When GaGeSe [P6₃mc] is calculated with HSE06 with spin-orbit coupling where it matters, at 300 K, the density-of-states mass of the electrons in HSE06 is 0.12 mₑ.

We ran HSE06 with spin-orbit coupling where it matters, at 300 K on Ag₂SiTe₂Se [Cmc2₁] and found that its density-of-states mass of the electrons in HSE06 is 0.16 mₑ.